DFT results

With BEEF-vdW, we obtain for C12H36Cl12O6S6Tc3 (space group No. 2) (pressure: 3 GPa) (remark: doubtful) a hole effective mass mh* harmonically averaged over directions of 5.835 m0.

Calculations on K2TiCl2I4 (space group C2/m) with PBEsol yield a hole effective mass mh* harmonically averaged over directions of 0.847 m0.

Calculations on C10H8N2 (space group No. 14) with HSE06+D3 (remark: doubtful) yield a hole effective mass mh* harmonically averaged over directions of 4.457 m0.

With PBEsol, we obtain for MgLuNO (space group No. 51) a hole effective mass mh* harmonically averaged over directions of 0.451 m0, a shear modulus (VRH average) of 55.70 GPa, a modulus of elasticity (Hill average) of 146.4 GPa, a Voigt-Reuss-Hill Poisson ratio ν_VRH of 0.314 and a speed of sound (longitudinal, polycrystalline) of 5.395 km s⁻¹.

Calculations on ordered Rb0.5K0.5CaSb (space group No. 99) with HSE06 (remark: doubtful) yield a hole effective mass mh* harmonically averaged over directions of 2.061 m0.

Calculations on GeSiCSn (space group I212121) with r2SCAN yield a hole effective mass mh* harmonically averaged over directions of 0.225 m0.

Calculations on BeCd3TeS3 (space group No. 160) with PBEsol+D3 (remark: doubtful) yield a hole effective mass mh* harmonically averaged over directions of 0.427 m0.

Calculations on K3TaSeTe3 (space group No. 160) (ε = +1% along [0001], all other strain components zero) with r2SCAN yield a hole effective mass mh* harmonically averaged over directions of 0.717 m0.